rhombohedral AlGaS2 in R3m, rhombohedral was studied in r²SCAN+rVV10, where its unit cell volume (hexagonal axes, 12 atoms) equals 258.7 Å³ and its volume per atom equals 21.56 Å³.
orthorhombic NbTa3O10 in Amm2, orthorhombic was studied in PBEsol, where its cell volume (28 atoms) equals 484.0 Å³.
rhombohedral AuNi in R-3m, rhombohedral was studied in r²SCAN+rVV10, where its cell volume (hexagonal axes) equals 85.54 Å³ and its number of formula units Z equals 3.
Within r²SCAN, orthorhombic MgLaON in Pmc2_1, orthorhombic is found to have a unit cell volume (Z = 2) of 131.1 Å³ and a volume per atom of 16.39 Å³.
La2ZrN3 in P-3m1 was studied in mBEEF, where its volume of the conventional unit cell (6 atoms) equals 93.71 Å³ and its volume per atom equals 15.62 Å³.
Within r²SCAN, tetragonal Sn2Ni2Y in I4/mmm, tetragonal is found to have a unit cell volume (10 atoms) of 195.5 Å³.
orthorhombic SnNi2Co2Y4 in Immm, orthorhombic was studied in r²SCAN, where its unit cell volume equals 371.7 Å³ and its number of atoms in the cell equals 18.
Within r²SCAN+U, tetragonal FeMnO2 in P4/mmm, tetragonal is found to have a unit cell volume (Z = 1) of 42.36 Å³.